DFT results

KSrP (potassium strontium phosphide) (space group P4/nmm)
functional: r²SCAN
conventional cell volume (6 atoms): 215.7 Å³

Hg3CdSe (mercury cadmium selenide) (space group P4/nmm)
functional: r2SCAN+rVV10
conventional cell volume (Z = 2): 279.1 Å³

Y-Au-Zn-Hg compound Y2Au2ZnHg2 (space group Cm)
functional: HSE12
conventional cell volume: 304.4 Å³
number of atoms in the cell: 14

Ga4S3Te3 (space group Immm)
functional: PET-OMat-S (machine-learned potential)
conventional cell volume: 455.8 Å³
number of formula units Z: 2